[SCAN+rVV10] PoAlGaSe4 (I-4): cell volume (Z = 2) = 371.6 Å³, volume per atom = 26.54 Å³